ZnIn$_{2}$Se$_{2}$S$_{2}$ [C2, monoclinic]; r2SCAN and r2SCAN+rVV10; static permittivity: 9.6
LaPt2SnSb [P4/nmm]; DFT-r2SCAN; nearest neighbours (Pt–Sb): 2.60 Å; nearest neighbours (Pt–Sn): 2.68 Å; nearest neighbours (La–Pt): 3.43 Å
HfSnO4 [Cmmm]; G0W0 with spin-orbit coupling; calculated band gap: 4.66 eV
Sr2PbO4 [Pbam], (010) surface, ending in Sr over O, from the bulk band edges; DFT-r2SCAN; surface ionization energy: 4.57 eV
In$_{3}$AsSe$_{6}$ [P$\bar{1}$, triclinic], interstitial In; r2SCAN+rVV10 with HSE06 band edges (remark: further charges may be stable); emission width at 300 K (hole capture at charge +2): 0.33 eV
SrCa2Te3 [P-3m1]; r2SCAN + spin-orbit coupling; undoped conductivity over relaxation time (a, 900 K): 0.00022 ×10¹⁸ per Ω m s; undoped conductivity over relaxation time (c, 900 K): 0.00022 ×10¹⁸ per Ω m s
Ag2HgSnTe4 [I-42m]; r2SCAN+rVV10; mean Bader basin volume (Ag): 25.3 Å³; mean Bader basin volume (Hg): 30.0 Å³; mean Bader basin volume (Sn): 26.8 Å³; mean Bader basin volume (Te): 39.8 Å³
intermetallic La$_{3}$Sc$_{2}$Ga$_{4}$ [C2/m, monoclinic]; DFT-r2SCAN; elastic constant (C44): 41.1 GPa; elastic constant (C55): 22.5 GPa; elastic constant (C66): 45.3 GPa; elastic constant (C15): 7.0 GPa; elastic constant (C25): -2.4 GPa; elastic constant (C35): -3.2 GPa
hexagonal MoTe$_{2}$(0001)/rhombohedral NaYS$_{2}$(0001) interface; r2SCAN+rVV10 with HSE06 band edges; valence offset (film less substrate): -0.48 eV; conduction offset (film less substrate): -2.46 eV
intermetallic TiWCrMn [F$\bar{4}$3m, cubic]; DFT-r2SCAN; absorption of a small sphere in water (400 to 700 nm): 7.3 μm²/μm³; absorption of a small sphere in water (700 to 1350 nm): 4.4 μm²/μm³
C$_{7}$H$_{8}$O$_{3}$ [P$\bar{1}$, triclinic]; DFT-HSE06; calculated least direct gap: 4.18 eV; calculated band gap with spin-orbit coupling: 4.16 eV
barium platinum germanide BaPtGe [P2$_{1}$3, cubic]; r2SCAN, from the optical spectrum; plasma energy of the free electrons: 2.43 eV
Nd2PdPb [Pm]; DFT-r2SCAN (remark: 4f moments left out); net moment: 0.00 μB per atom
intermetallic La$_{2}$Rh$_{2}$In$_{3}$ [C2/m, monoclinic]; DFT-r2SCAN; energy of formation: -0.74 eV per atom
LuBi2O4Cl [P4/mmm]; DD-r2SCANH with spin-orbit coupling; excess of the least direct gap over the band gap by DD-r2SCANH: 0.27 eV
intermetallic CaLa$_{2}$Ni$_{9}$ [R3m, rhombohedral]; DFT-r2SCAN; field gradient Vzz (Ca): -0.03 ×10²¹ V/m²